InPd₅Se₂ (space group I4/mmm) by r2SCAN+rVV10 => single-crystal elastic constant C11 142 GPa, single-crystal elastic constant C12 68.8 GPa, single-crystal elastic constant C13 40.4 GPa, single-crystal elastic constant C33 50.6 GPa, single-crystal elastic constant C44 23.0 GPa, single-crystal elastic constant C66 63.0 GPa
F₄O₂Os (space group P6₁), +1.5% isotropic strain within the (0001) plane by rVV10 => theoretical bandgap energy 2.0 eV